Computed values

## BiO4Ta (Cmmm)
DFT (PBEsol) results
unit cell volume (Z = 2): 169.2 Å³
volume per atom: 14.10 Å³

## CoCu2 (P-62m)
r²SCAN+rVV10 results
cell volume V (Z = 3): 101.2 Å³
volume per atom: 11.24 Å³